Computed values

CrTa$_{5}$ (C2/m, no. 12) by r2SCAN + spin-orbit coupling => MAE per unit volume 0.27 MJ/m³, MAE 0.17 meV per magnetic atom
Bi$_{2}$CuCa (P4/nmm, no. 129) by r2SCAN+rVV10 => DOS at E$_{F}$ with SOC 0.47 per eV per atom
Ga$_{4}$NiLu (Cmcm, no. 63) by DFT-r2SCAN => gallium 4s occupation number per atom 1.0, occupied Ga 4s band center relative to the Fermi level -6.79 eV, gallium 4p occupation number per atom 2.1, occupied Ga 4p band center relative to the Fermi level -4.00 eV
LaAsP4 (P21/m), electrons by r2SCAN + spin-orbit coupling (remark: The undoped crystal's own electrons and holes change the coefficient by 10 μV/K or more up to 10¹⁹ per cm³ at 600 K and up to 10²⁰ at 900 K, and the second set's often at heavier doping and lower temperature too. Those values hang on the gap, and on giving electrons and holes the same relaxation time. r2SCAN usually makes a gap too narrow. HSE06 gives these bands a gap of 0.63 eV) => thermopower at 900 K for a doping level of 1e+18 cm⁻³ -94 uV/K, thermopower at 900 K for a doping level of 1e+19 cm⁻³ -129 uV/K, thermopower at 900 K for a doping level of 1e+20 cm⁻³ -170 uV/K, thermopower at 900 K for a doping level of 1e+21 cm⁻³ -63 uV/K
RuCo$_{3}$Y$_{2}$Ge$_{4}$ (P$\bar{4}$m2, no. 115) by DFT-PBEsol => θ$_{D}$^el 379.9 K
Ge$_{2}$Si$_{5}$ (C2/m, no. 12) by DFT-r2SCAN => volume per atom 20.8 Å³ per atom
I-42m Cu2CdSiTe4(001) on Fm-3m NiO(100) by r2SCAN+rVV10 => work of separation 0.795 J m-2, shortest nearest-neighbour distance across the interface 2.02 Å, interface dipole (ID) 0.402 eV
Sn$_{3}$HfS$_{8}$ (P2, no. 3) by DFT-HSE06 => heat of formation -0.56 eV/atom
V$_{2}$B (I4/mcm, no. 140) by DFT-r2SCAN => interband imaginary permittivity ε″ at 0.5 eV 49, interband imaginary permittivity ε″ at 0.75 eV 40, interband imaginary permittivity ε″ at 1 eV 36, interband imaginary permittivity ε″ at 1.25 eV 31, interband imaginary permittivity ε″ at 1.5 eV 32, interband imaginary permittivity ε″ at 2 eV 31
Na$_{2}$As$_{2}$Se$_{5}$ (C2/m, no. 12) by r2SCAN+rVV10 => As–Se nearest-neighbor distance 2.35 Å, d$_{NN}$(Se–Se) 2.69 Å, Na–Se nearest-neighbor distance 2.88 Å
Zn$_{6}$Ni$_{6}$La (Immm, no. 71) by DFT-r2SCAN => CIE 1976 lightness 82, CIELAB red-green coordinate a* 3, color parameter b* 7, C* (CIELAB color) 8
Sc$_{2}$Se$_{3}$O$_{9}$ (P6$_{3}$/m, no. 176) by DFT-HSE06 => computed bandgap 5.71 eV
Nb$_{6}$HI$_{11}$ (Pccn, no. 56) by r2SCAN+rVV10 => Nb-projected spin moment magnitude from a calculation with spin-orbit coupling 0.31 μ_B
CoZnO$_{3}$ (P$\bar{1}$, no. 2) by r2SCAN+U => heat of formation -1.21 eV/atom
C16H8N2 (P-1), at 4 GPa by EV93 => computed bandgap 1.29 eV
IrPbNaH$_{6}$ (P3m1, no. 156) by DFT-PBEsol => total (electronic + ionic) dielectric constant 25.1